Calculated properties

1. La2FeGeO6 (space group P-1, no. 2), at 300 K: r2SCAN+U cubic force at classical thermal amplitudes (% of harmonic) 14, 4ph percentage of the scattering rate of heat-carrying modes 13, coherence contribution to lattice thermal conductivity in percent 17
2. Ca3Si2P4 (space group P2_1/c, no. 14), at 300 K: r²SCAN cubic force at classical thermal amplitudes (% of harmonic) 18, 4ph percentage of the scattering rate of heat-carrying modes 4, coherence contribution to lattice thermal conductivity in percent 7
3. CaGaO(BO3) (space group Ccc2), at 300 K: r²SCAN cubic force at classical thermal amplitudes (% of harmonic) 14, 4ph percentage of the scattering rate of heat-carrying modes 15, coherence contribution to lattice thermal conductivity in percent 13
4. CdZnS2 (space group P-4m2, no. 115), at 600 K: r²SCAN cubic force at classical thermal amplitudes (% of harmonic) 30, 4ph percentage of the scattering rate of heat-carrying modes 36, coherence contribution to lattice thermal conductivity in percent 2
5. Zn2GeTe4 (space group I-42m, no. 121), at 300 K: r2SCAN+rVV10 cubic force at classical thermal amplitudes (% of harmonic) 20, 4ph percentage of the scattering rate of heat-carrying modes 10, coherence contribution to lattice thermal conductivity in percent 1
6. ZnCoSnO4 (space group Imma, no. 74), at 600 K: r2SCAN+U cubic force at classical thermal amplitudes (% of harmonic) 23, 4ph percentage of the scattering rate of heat-carrying modes 9, coherence contribution to lattice thermal conductivity in percent 6
7. Ca4P6N12S (space group I-43m, no. 217), at 600 K: r²SCAN cubic force at classical thermal amplitudes (% of harmonic) 17, 4ph percentage of the scattering rate of heat-carrying modes 27, coherence contribution to lattice thermal conductivity in percent 35
8. Ca2BN2F (space group Pnma, no. 62), at 600 K: r²SCAN cubic force at classical thermal amplitudes (% of harmonic) 24, 4ph percentage of the scattering rate of heat-carrying modes 21, coherence contribution to lattice thermal conductivity in percent 26
9. Sr2Ca2As2O (space group I4/mmm, no. 139), at 600 K: r2SCAN+rVV10 cubic force at classical thermal amplitudes (% of harmonic) 21, 4ph percentage of the scattering rate of heat-carrying modes 18, coherence contribution to lattice thermal conductivity in percent 9
10. manganese aluminate spinel (space group Fd-3m, no. 227), at 600 K: r2SCAN+U cubic force at classical thermal amplitudes (% of harmonic) 18, 4ph percentage of the scattering rate of heat-carrying modes 6, coherence contribution to lattice thermal conductivity in percent 11
11. SrMg5Sb4 (space group P-3m1, no. 164), at 300 K: r2SCAN+rVV10 cubic force at classical thermal amplitudes (% of harmonic) 22, 4ph percentage of the scattering rate of heat-carrying modes 14, coherence contribution to lattice thermal conductivity in percent 12
12. half-Heusler YNiSb, at 300 K: r²SCAN cubic force at classical thermal amplitudes (% of harmonic) 14, 4ph percentage of the scattering rate of heat-carrying modes 12, coherence contribution to lattice thermal conductivity in percent 1
13. InGa7As8 (space group F-43m, no. 216), at 300 K: r²SCAN cubic force at classical thermal amplitudes (% of harmonic) 16, 4ph percentage of the scattering rate of heat-carrying modes 10
14. Sr3AlAs3 (space group Cmce, no. 64), at 600 K: r2SCAN+rVV10 cubic force at classical thermal amplitudes (% of harmonic) 27, 4ph percentage of the scattering rate of heat-carrying modes 11, coherence contribution to lattice thermal conductivity in percent 26
15. Ba2ZnSi2O7 (space group C2/c), at 600 K: r²SCAN cubic force at classical thermal amplitudes (% of harmonic) 21, 4ph percentage of the scattering rate of heat-carrying modes 12, coherence contribution to lattice thermal conductivity in percent 24
16. Mn2O3F (space group Amm2, no. 38), at 600 K: r2SCAN+U cubic force at classical thermal amplitudes (% of harmonic) 21, 4ph percentage of the scattering rate of heat-carrying modes 14, coherence contribution to lattice thermal conductivity in percent 4